Computed values

Q: What does PBEsol give for CaH6IrNa (space group P4/nmm, No. 129)?
A: The cell volume (18 atoms) is 186.5 Å³.

Q: What does PBEsol give for face-centered cubic gold?
A: The unit cell volume (4 atoms) is 68.03 Å³.

Q: What does PET-MAD-S 1.6 (machine-learned potential) give for ZrTiO4 (zirconium titanate) (space group Pmn2_1, No. 31)?
A: The conventional cell volume (12 atoms) is 226.7 Å³.

Task: estimate the MACE-MPA-0+D3(BJ) (machine-learned potential) result for trigonal LN.
Answer: unit-cell volume (hexagonal axes, Z = 6) 324.4 Å³

Task: estimate the LDA result for Hf3Ti3CoSb2 (space group P-62m).
Answer: unit cell volume (Z = 1) 162.5 Å³

Q: What does r2SCAN give for AlCa2Pd2Zn (space group Ibam, No. 72)?
A: The volume of the unit cell is 507.4 Å³ and the number of atoms in the cell is 24.

Q: What does r2SCAN give for NbCoGa5 (space group P4/mmm)?
A: The volume of the unit cell is 106.0 Å³ and the number of formula units Z is 1.

Q: What does SevenNet-l3i5 (machine-learned potential) give for AlGa2In2N6Sc (space group Cm, No. 8)?
A: The unit cell volume is 320.4 Å³, the number of atoms in the cell is 24 and the volume per atom is 13.35 Å³.

Q: What does HSE06 give for CdHg2S3 (space group Imm2, No. 44)?
A: The unit cell volume (12 atoms) is 309.7 Å³.

Q: What does PBEsol give for K2PbGeBr6 (space group R3)?
A: The conventional cell volume (hexagonal axes, 30 atoms) is 1033 Å³.

Task: estimate the SCAN result for Ba2CaF8Sr (space group I4/mmm, No. 139).
Answer: cell volume 408.7 Å³ and number of atoms in the cell 24

Task: estimate the PET-OMat-S (machine-learned potential) result for HfNi2Zn (space group P4/mmm, No. 123).
Answer: conventional cell volume 56.46 Å³ and number of atoms in the cell 4

Q: What does r2SCAN give for As12Lu5Ni16Zr3 (space group P-62m, No. 189)?
A: The volume of the unit cell is 533.5 Å³ and the number of formula units Z is 1.

Task: estimate the r2SCAN+rVV10 result for CaCe2Br6 (space group C2/m).
Answer: cell volume 595.6 Å³, number of formula units Z 2 and volume per atom 33.09 Å³

Task: estimate the PET-OMat-S (machine-learned potential) result for CaCu4In (space group F-43m, No. 216).
Answer: volume of the unit cell (24 atoms) 381.5 Å³

Task: estimate the PET-MAD-S 1.6 (machine-learned potential) result for MgSSe2Zn2 (space group Cm, No. 8).
Answer: unit cell volume (12 atoms) 272.5 Å³